compound  symmetry  functional  largest long-lived d-shell local moment in the paramagnetic state [μB]  largest instantaneous d-shell magnetic moment [μB]  mass enhancement factor
PtNiS4  P2/m  PBEsol+DMFT  0.081  1.019  1.090